Simulation summary

| Formula | Space group | System | Theory | Result | measured |
|---|---|---|---|---|---|
| CrB-type yttrium monosilicide | - | -4.5% strain along the [010] axis, no transverse cell relaxation | r2SCAN | lowest zone-centre optic mode frequency (negative when imaginary) 159.5 cm⁻¹ | - |
| MoN | P63/mmc | -1.2% biaxial strain in the (10-10) plane | PET-OMAD-S (machine-learned potential) | lowest zone-centre optic mode frequency (negative when imaginary) 120.1 cm⁻¹ | - |
| cubic Pt$_{7}$Ag | Fm$\bar{3}$m | - | PET-OMat-S (machine-learned potential) | lowest zone-centre optic mode frequency (negative when imaginary) 80.11 cm⁻¹ | - |
| tetragonal SrLa$_{2}$Ag | P4mm | - | PBEsol | lowest zone-centre optic mode frequency (negative when imaginary) 53.49 cm⁻¹ | - |
| geikielite (magnesium metatitanate) | - | -3.6% strain along the [1$\bar{1}$00] axis, no transverse cell relaxation | PBEsol | lowest zone-centre optic mode frequency (negative when imaginary) 227.6 cm⁻¹; mean clamped-ion dielectric constant 4.746; n$_{∞}$ (orientational average) 2.179 | unstrained MgTiO3 (geikielite (hexagonal), R-3): refractive index 2.19 (mean index) |
| WCo5 | P-62m | - | PET-OMat-S (machine-learned potential) | lowest zone-centre optic mode frequency (negative when imaginary) 147.2 cm⁻¹ | - |
| tetragonal RuNi$_{2}$Al$_{3}$ | P4/mmm | - | HSE06 | lowest zone-centre optic mode frequency (negative when imaginary) 130.4 cm⁻¹ | - |
| trigonal Sr$_{3}$FeNb$_{2}$O$_{9}$ | P$\bar{3}$m1 | - | PET-OMat-S (machine-learned potential) | lowest zone-centre optic mode frequency (negative when imaginary) -43.99 cm⁻¹ | - |